DFT results

formula, symmetry, method, result
ZrPtGe, F-43m, GGA-PBE, unit cell volume 240.0 Å³; number of atoms in the cell 12
fcc Ag, -, GGA-PBE, unit cell volume 71.36 Å³; number of atoms in the cell 4
orthorhombic Mg3Fe2PdO4(BO3)2, Pbam, r2SCAN+U, unit cell volume 354.2 Å³; number of atoms in the cell 36
tetragonal ZrTi2MoN4, P4/mmm, MACE-MPA-0 (machine-learned potential), unit cell volume 85.03 Å³; number of atoms in the cell 8; volume per atom 10.63 Å³
trigonal RuIrPtCu, P3m1, r²SCAN, unit cell volume (4 atoms) 55.43 Å³; volume per atom 13.86 Å³
trigonal Hf2RhNi3Al2, P3m1, r²SCAN, unit cell volume (8 atoms) 117.5 Å³; volume per atom 14.68 Å³
monoclinic Pd3InSi4, P2_1/m, r²SCAN, unit cell volume 551.7 Å³; number of atoms in the cell 32
cubic InCl, Pm-3m, r2SCAN+rVV10, unit cell volume 53.56 Å³; number of formula units Z 1
trigonal MnFePd, P3m1, SevenNet-0 (machine-learned potential), unit cell volume (3 atoms) 38.14 Å³
orthorhombic CuZn3, Pmm2, r²SCAN, unit cell volume 52.64 Å³; number of formula units Z 1
orthorhombic CaPdSn2, Cmcm, PET-MAD-S 1.6 (machine-learned potential), unit cell volume 370.5 Å³; number of atoms in the cell 16
NaCu4S4, P-3m1, PET-OMat-S (machine-learned potential), unit cell volume (9 atoms) 153.6 Å³